DFT results

Task: estimate the hybrid DFT (HSE06) result for ferroelectric LiO3Ta.
Answer: unit cell volume (hexagonal axes) 315.3 Å³ and number of atoms in the cell 30

Task: estimate the DFT-PBE result for Ba2O9SrZr3 (space group P-3m1).
Answer: volume of the unit cell 224.8 Å³ and number of formula units Z 1

Task: estimate the DFT-PBEsol result for AlCo2Rh (space group Pmmm).
Answer: unit cell volume (Z = 1) 47.39 Å³

Task: estimate the DFT-PBEsol result for Bi2CsCuK4 (space group R-3m).
Answer: unit cell volume (hexagonal axes) 913.6 Å³, number of atoms in the cell 24 and volume per atom 38.07 Å³

Q: What does r2SCANh give for Ba2BiInS5 (space group Cmc21)?
A: The cell volume V (36 atoms) is 996.1 Å³ and the volume per atom is 27.67 Å³.

Task: estimate the r2SCANh result for CaC2-III (space group C2/m).
Answer: conventional cell volume (12 atoms) 193.8 Å³ and volume per atom 16.15 Å³

Task: estimate the r2SCAN+rVV10 result for Ge3S2SeSnTe (space group Pm).
Answer: cell volume V 198.3 Å³ and number of formula units Z 1

Q: What does DFT-PBE give for AuInMnZr (space group P4mm)?
A: The unit cell volume is 76.83 Å³ and the number of atoms in the cell is 4.

Task: estimate the EAM (force field) result for CoCu5Pt6 (space group Immm).
Answer: unit cell volume (Z = 2) 307.4 Å³

Q: What does DFT (r2SCAN) give for Al12Fe7Ga12 (space group Pm-3)?
A: The cell volume is 435.2 Å³, the number of atoms in the cell is 31 and the volume per atom is 14.04 Å³.

Task: estimate the MACE-MPA-0 (machine-learned potential) result for CuZn6O7 (space group R3m).
Answer: unit cell volume (hexagonal axes, Z = 3) 518.8 Å³ and volume per atom 12.35 Å³

Task: estimate the PET-OMat-S (machine-learned potential) result for Al3As2P (space group I-4m2).
Answer: volume of the unit cell 271.3 Å³ and number of atoms in the cell 12